| Crystal | Symmetry | Method | Highest principal refractive index n_max (633 nm) |
|---|---|---|---|
| wolframite InTaO₄ | P2/c | r2SCAN with the gap of HSE06, with independent particles | 2.13 |
| hexagonal Sn₆SiO₈ | P6₃mc | r2SCAN with the gap of HSE06, with independent particles | 2.42 |